We ran r²SCAN on Ag2AuAl [P4/nmm] and found that its volume-normalised absorption cross-section of a small spherical particle in water over 400–700 nm is 17 μm²/μm³ and its volume-normalised absorption cross-section of a small spherical particle in water over 700–1350 nm is 2.9 μm²/μm³.
When SrRuZnGa2 [P4/mmm] is calculated with r²SCAN, the volume-normalised absorption cross-section of a small spherical particle in water over 400–700 nm is 8.8 μm²/μm³ and the volume-normalised absorption cross-section of a small spherical particle in water over 700–1350 nm is 2.5 μm²/μm³.
We ran r²SCAN+rVV10 on Bi3As [R3m] and found that its volume-normalised absorption cross-section of a small spherical particle in water over 400–700 nm is 7.2 μm²/μm³ and its volume-normalised absorption cross-section of a small spherical particle in water over 700–1350 nm is 2.2 μm²/μm³.
We ran r²SCAN on Y3Mg3Pd2Cu [P-62m] and found that its volume-normalised absorption cross-section of a small spherical particle in water over 400–700 nm is 24 μm²/μm³ and its volume-normalised absorption cross-section of a small spherical particle in water over 700–1350 nm is 5.4 μm²/μm³.
When carbon [P63/mmc] is calculated with r²SCAN+rVV10, the volume-normalised absorption cross-section of a small spherical particle in water over 400–700 nm is 10 μm²/μm³ and the volume-normalised absorption cross-section of a small spherical particle in water over 700–1350 nm is 5.8 μm²/μm³.
We ran r²SCAN on BaAg2InGe [Imm2] and found that its volume-normalised absorption cross-section of a small spherical particle in water over 400–700 nm is 16 μm²/μm³ and its volume-normalised absorption cross-section of a small spherical particle in water over 700–1350 nm is 6.1 μm²/μm³.
We ran r²SCAN on PtTi4S8 [C2/m] and found that its volume-normalised absorption cross-section of a small spherical particle in water over 400–700 nm is 16 μm²/μm³ and its volume-normalised absorption cross-section of a small spherical particle in water over 700–1350 nm is 8.4 μm²/μm³.
When TiPd3Sn [Cmcm] is calculated with r²SCAN, the volume-normalised absorption cross-section of a small spherical particle in water over 400–700 nm is 11 μm²/μm³ and the volume-normalised absorption cross-section of a small spherical particle in water over 700–1350 nm is 5.1 μm²/μm³.
When La3Pd2PtSn3 [P-62m] is calculated with r²SCAN, the volume-normalised absorption cross-section of a small spherical particle in water over 400–700 nm is 13 μm²/μm³ and the volume-normalised absorption cross-section of a small spherical particle in water over 700–1350 nm is 3.4 μm²/μm³.
We ran r²SCAN on LaCu6Ga6 [Immm] and found that its volume-normalised absorption cross-section of a small spherical particle in water over 400–700 nm is 13 μm²/μm³ and its volume-normalised absorption cross-section of a small spherical particle in water over 700–1350 nm is 4.2 μm²/μm³.
We ran r²SCAN on RuPd2Pt [P4mm] and found that its volume-normalised absorption cross-section of a small spherical particle in water over 400–700 nm is 8.7 μm²/μm³ and its volume-normalised absorption cross-section of a small spherical particle in water over 700–1350 nm is 1.7 μm²/μm³.
When Sc6Cu5Zn [Cmmm] is calculated with r²SCAN, the volume-normalised absorption cross-section of a small spherical particle in water over 400–700 nm is 24 μm²/μm³ and the volume-normalised absorption cross-section of a small spherical particle in water over 700–1350 nm is 9.8 μm²/μm³.
We ran r²SCAN on MoRhP2 [P63/mmc] and found that its volume-normalised absorption cross-section of a small spherical particle in water over 400–700 nm is 11 μm²/μm³ and its volume-normalised absorption cross-section of a small spherical particle in water over 700–1350 nm is 3.8 μm²/μm³.
We ran r²SCAN on La5CoGa2 [Pbam] and found that its volume-normalised absorption cross-section of a small spherical particle in water over 400–700 nm is 16 μm²/μm³ and its volume-normalised absorption cross-section of a small spherical particle in water over 700–1350 nm is 4.9 μm²/μm³.
We ran r²SCAN on Zr4AlSnN2 [P-6m2] and found that its volume-normalised absorption cross-section of a small spherical particle in water over 400–700 nm is 13 μm²/μm³ and its volume-normalised absorption cross-section of a small spherical particle in water over 700–1350 nm is 6.0 μm²/μm³.
When Sc4Mg2Zr [Cmmm] is calculated with r²SCAN, the volume-normalised absorption cross-section of a small spherical particle in water over 400–700 nm is 21 μm²/μm³ and the volume-normalised absorption cross-section of a small spherical particle in water over 700–1350 nm is 4.7 μm²/μm³.